AuV in P2/m was studied in r²SCAN, where its cell volume V (Z = 3) equals 90.80 Å³.
Al$_{6}$HfLu$_{3}$Zn$_{2}$ in R3m was studied in r²SCAN, where its unit cell volume (hexagonal axes) equals 654.7 Å³ and its number of formula units Z equals 3.
wurtzite cadmium monosulfide in P6$_{3}$mc was studied in PET-OMAD-S+D3(BJ) (machine-learned potential), where its volume of the unit cell (Z = 2) equals 96.16 Å³ and its volume per atom equals 24.04 Å³.
ClNbS in P2$_{1}$/m was studied in r²SCAN, where its volume of the conventional unit cell equals 129.8 Å³ and its number of atoms in the cell equals 6.
Mn$_{4}$P$_{4}$Ti$_{3}$ in Immm was studied in r²SCAN, where its cell volume equals 287.8 Å³ and its number of formula units Z equals 2.
Within r²SCAN, lead pyrotantalate in R$\bar{3}$m is found to have a volume of the conventional unit cell (hexagonal axes) of 1348 Å³ and a number of formula units Z of 9.
Within r²SCAN, CuGaO$_{3}$ in C2/m is found to have a unit-cell volume of 206.6 Å³ and a number of formula units Z of 4.
CaCl$_{8}$MgSr$_{2}$ in Cmmm was studied in HSE06, where its cell volume V equals 704.6 Å³ and its number of formula units Z equals 2.
AuGeY in P$\bar{6}$m2 was studied in BEEF-vdW, where its unit cell volume equals 128.9 Å³ and its number of formula units Z equals 2.
rock-salt NbC in Fm-3m was studied in rev-vdW-DF2, where its unit cell volume (8 atoms) equals 89.52 Å³.
F$_{5}$SrY in C2/c was studied in r²SCAN, where its conventional cell volume (Z = 4) equals 380.5 Å³ and its volume per atom equals 13.59 Å³.
SrLaSn2SiP3S12 in P1 was studied in r²SCAN, where its volume of the conventional unit cell equals 475.4 Å³, its number of atoms in the cell equals 20 and its volume per atom equals 23.77 Å³.
Within r²SCAN, Al$_{3}$YZn$_{2}$ in P6/mmm is found to have a unit cell volume of 107.4 Å³ and a number of atoms in the cell of 6.
Within PBEsol, AgZn2GaS2Se2 in Cm is found to have a volume of the conventional unit cell (Z = 2) of 348.3 Å³ and a volume per atom of 21.77 Å³.
Within r²SCAN, Au$_{4}$HfZn$_{3}$ in Cmmm is found to have a unit cell volume of 264.8 Å³ and a number of formula units Z of 2.
Within r2SCAN+rVV10, Rb2K2CdSb2 in R-3m is found to have a volume of the unit cell (hexagonal axes, Z = 3) of 978.6 Å³ and a volume per atom of 46.60 Å³.